First-principles data

crystal	symmetry	case	functional	result
PdGeO4	C2/m	samarium incorporated on the palladium sublattice, in equilibrium with the phases into which the crystal would decompose	r²SCAN+rVV10 with HSE06 band edges	formation energy with Fermi level at valence band top (charge -1) 5.03 eV
hexagonal SrAl2P2	P63/mmc	-	r²SCAN	highest phonon frequency 442 cm-1; mean phonon frequency 240 cm-1; Debye temperature of the mean phonon frequency 460 K; widest phonon gap 0 cm-1; zero point energy 44.6 meV/atom; isochoric specific heat at 298 K 0.540 J/(g K)